Computed values

Calculations on B₃InSb₄ [Cm] with MACE-MPA-0 (machine-learned potential) yield a unit cell volume of 350.5 Å³ and a number of formula units Z of 2. Calculations on CrNi₈V [P4/m] with OFR2 yield a unit cell volume of 105.4 Å³, a number of formula units Z of 1 and a volume per atom of 10.54 Å³.